First-principles data

Pb2VO2F5 (P-1) by r²SCAN => heat capacity at constant volume (50 K) 64 J/(mol K), heat capacity at constant volume (100 K) 123 J/(mol K), heat capacity at constant volume (200 K) 185 J/(mol K), heat capacity at constant volume (298 K) 211 J/(mol K), heat capacity at constant volume (600 K) 237 J/(mol K), heat capacity at constant volume (1000 K) 245 J/(mol K)
HfOS (#198) by r²SCAN => heat capacity at constant volume (50 K) 10.8 J/(mol K), heat capacity at constant volume (100 K) 28.8 J/(mol K), heat capacity at constant volume (200 K) 51.6 J/(mol K), heat capacity at constant volume (298 K) 61.8 J/(mol K), heat capacity at constant volume (600 K) 71.1 J/(mol K), heat capacity at constant volume (1000 K) 73.5 J/(mol K)